Crystal	Space group	Theory	Formation enthalpy [eV/atom]
C7H11N3O	P21/m	r2SCAN+rVV10	-0.17
Zr2PtNi3Si4	P-4m2	HSE06 hybrid DFT	-0.93